[DFT-r2SCAN] rhodium sesquisulfide (R-3, No. 148): magnetic moment = 0.00 μB/formula unit
[DFT-r2SCAN] Mn4GaC2As (P-6m2, No. 187) (remark: other calculations of this phase find no net moment): magnetic moment = 9.32 μB/formula unit
[DFT-r2SCAN] gamma-Ni31Si12: magnetic moment = 0.00 μB/formula unit
[DFT-r2SCAN] SrGe2O5 (Pnma, No. 62): magnetic moment = 0.00 μB/formula unit